Compound; Symmetry; Case; Method; Density of electronic states g(E) within roughly 0.2 eV on either side of the Fermi level [states/eV per atom]
Zr4InSnN2; P-6m2; -; vdW-DF3-opt2; 0.443
TiSe; -; (11-20) film, about 8 Å thick; r²SCAN; 0.752